Computed values

Calculations on SrMgZnP2 (P3m1) with r2SCAN+rVV10 yield a conventional cell volume (Z = 1) of 107.8 Å³. Calculations on Ga3AsSb2 (P3m1) with HISS+SOC yield a conventional cell volume of 158.1 Å³ and a number of atoms in the cell of 6. With r²SCAN, we obtain for CaY2Ag2 (P4/mbm) a conventional cell volume (10 atoms) of 269.4 Å³ and a volume per atom of 26.94 Å³. Calculations on LuCuS2 (Pnma) with r²SCAN yield a conventional cell volume (16 atoms) of 314.9 Å³ and a volume per atom of 19.68 Å³. Calculations on GaAl6NSb6 (Cm) with r²SCAN yield a conventional cell volume of 719.7 Å³ and a number of atoms in the cell of 28. Calculations on Sb9Te (R-3m) with r2SCAN+D4 yield a conventional cell volume (hexagonal axes) of 1813 Å³ and a number of atoms in the cell of 60. With GAM, we obtain for Fe6ZnGe (P4/mmm) a conventional cell volume of 99.94 Å³ and a number of atoms in the cell of 8. With PW91, we obtain for InGaPAs (P3m1) a conventional cell volume of 100.4 Å³ and a number of formula units Z of 1. With HSE, we obtain for BaCaCu (P4/nmm) a conventional cell volume of 210.9 Å³ and a number of formula units Z of 2. With r2SCAN+rVV10, we obtain for PbTe3 (P4/mmm) a conventional cell volume (4 atoms) of 132.4 Å³. Calculations on C40 NbSi2 (P6222) with r²SCAN yield a conventional cell volume of 131.0 Å³ and a number of atoms in the cell of 9. Calculations on layered LiNiO2 (R-3m) with GGA-PBEsol yield a conventional cell volume (hexagonal axes, Z = 3) of 98.94 Å³ and a volume per atom of 8.245 Å³. Calculations on Al2SiO5 (I41/amd) with r²SCAN yield a conventional cell volume of 317.8 Å³ and a number of formula units Z of 4. With HSE, we obtain for RuCu2Ti (F-43m) a conventional cell volume (16 atoms) of 212.7 Å³. With MACE-MPA-0 (machine-learned potential), we obtain for RbCN (Pmmn) a conventional cell volume (Z = 2) of 156.6 Å³ and a volume per atom of 26.10 Å³. Calculations on Ta3Sn (Pm-3n) with r2SCAN+rVV10 yield a conventional cell volume (Z = 2) of 148.0 Å³. With optB86b-vdW, we obtain for WO2Br2 (Fmm2) a conventional cell volume (Z = 4) of 449.4 Å³. Calculations on SrHgHf2O6 (R32) with GGA-PBE yield a conventional cell volume (hexagonal axes, 30 atoms) of 411.6 Å³ and a volume per atom of 13.72 Å³. With r2SCAN+U+rVV10, we obtain for LuMnO3 (Pnma) a conventional cell volume (Z = 4) of 218.0 Å³. With PBE+D3(BJ), we obtain for WMo3Se8 (Imm2) a conventional cell volume of 474.5 Å³ and a number of formula units Z of 2. Calculations on SnGeSeTe (P4/mmm) with PET-MAD-S 1.6 (machine-learned potential) yield a conventional cell volume of 109.2 Å³ and a number of formula units Z of 1. With r²SCAN, we obtain for Nb5Si3 (I4/mcm) a conventional cell volume of 515.5 Å³ and a number of formula units Z of 4. With GGA-PBEsol, we obtain for ScYAl2N4 (R3m) a conventional cell volume (hexagonal axes, 24 atoms) of 252.2 Å³. Calculations on NbVB (P3m1) with SCAN yield a conventional cell volume of 38.92 Å³, a number of formula units Z of 1 and a volume per atom of 12.97 Å³.